Simulation summary

## rhombohedral caesium germanium bromide
PET-OMAD-S (machine-learned potential) results
unit cell volume (hexagonal axes): 502.9 Å³
number of formula units Z: 3
volume per atom: 33.53 Å³